First-principles data

[HSE06] Sr4SbAsO (I4mm), Te_Sb center: donor level (1+/0) above E_v = 1.73 eV, donor level (1+/0) below E_c = 0.01 eV
[r²SCAN+rVV10 with HSE06 band edges] ordered CdTe0.75Se0.25 (Pmm2), H_i center: transition level (1+/1-) above E_v = 1.07 eV, transition level (1+/1-) below E_c = 0.32 eV
[HSE06] Ga4TiO8 (C2/m), Al on Ti's site (remark: further charges may be stable): acceptor level (0/1-) above E_v = 0.96 eV, acceptor level (0/1-) below E_c = 3.30 eV
[r²SCAN with HSE06 band edges] rock-salt CdS (Fm-3m), F_S center: donor level (1+/0) above E_v = 1.23 eV, donor level (1+/0) below E_c = 0.00 eV; vs measured: CdS (P63mc): defect level below the conduction band = 35.1 meV (for F, donor, S site)